| Crystal | Symmetry | Case | Functional | Result |
|---|---|---|---|---|
| Bi6Ti3TeO18 | P1 | Sn on Bi's site, site 1a at 0 0 0 | r2SCAN with HSE06 band edges | PL FWHM (300 K, hole capture, initial charge -1) 0.58 eV |
| chalcopyrite ZnSnAs2 | - | biaxial ε∥ = -1%, (001) plane | r2SCAN meta-GGA | lowest optical-branch frequency at the BZ center (negative for an imaginary mode) 65.00 cm^-1 |